Calculated properties

Zn2Rh4FeGe (No. 123) / DFT (r2SCAN) / unit cell volume 106.6 Å³ / number of atoms in the cell 8
CuPtLaCa (No. 156) / hybrid DFT (HSE06) / unit cell volume (Z = 1) 102.8 Å³ / volume per atom 25.71 Å³
B2 AlSc / r2SCAN+rVV10 / unit cell volume (Z = 1) 38.04 Å³ / volume per atom 19.02 Å³
Ta2CrOs (Fm-3m) / DFT (r2SCAN) / unit cell volume (Z = 4) 245.3 Å³
cubic perovskite cesium magnesium fluoride / PBEsol+U / unit cell volume (5 atoms) 72.71 Å³
BiAgK2Cl6 (No. 225) / DFT (r2SCAN) / unit cell volume (40 atoms) 1224 Å³
Al2GaAgCa (No. 107) / PET-OMat-S (machine-learned potential) / unit cell volume 203.7 Å³ / number of atoms in the cell 10
β-ditantalum nitride / DFT (r2SCAN) / unit cell volume 119.5 Å³ / number of formula units Z 3